Calculated properties

rhombohedral cesium trichlorogermanate was studied in BLYP (remark: it relaxed far from the starting structure), where its cell volume V (hexagonal axes, Z = 3) equals 598.6 Å³ and its volume per atom equals 39.91 Å³.
Within r²SCANh, Cd3Sb4Sr3 in I-43d, #220 is found to have a cell volume V of 1195 Å³ and a number of atoms in the cell of 40.
MnN in P4/mmm was studied in DFT-r2SCAN, where its cell volume V (Z = 11) equals 225.7 Å³.
KLaAg2I6 in R3 was studied in DFT-r2SCAN, where its cell volume V (hexagonal axes) equals 1195 Å³, its number of atoms in the cell equals 30 and its volume per atom equals 39.84 Å³.
Within DFT-PBEsol, MgHgCd2Te4 in R3m is found to have a cell volume V (hexagonal axes) of 817.0 Å³ and a number of atoms in the cell of 24.
Within EAM (force field), Co4NiAl5 in P4/mmm is found to have a cell volume V (10 atoms) of 131.2 Å³.
CdZnSeTe in P3m1 was studied in DFT-HSE06, where its cell volume V equals 232.0 Å³ and its number of formula units Z equals 2.
CrMo7N8 in P3m1, #156 was studied in rSCAN, where its cell volume V (16 atoms) equals 157.0 Å³ and its volume per atom equals 9.811 Å³.